Computed values

- orthorhombic C2H8NO3P [P212121]: r2SCAN+rVV10 B0 22 GPa
- orthorhombic Tl2SnO3 [Pnma]: r2SCAN meta-GGA B0 45 GPa
- cubic perovskite rubidium manganese trichloride: r2SCAN+U B0 35 GPa
- trigonal MnCo2B2 [P-3m1]: r2SCAN meta-GGA B0 183 GPa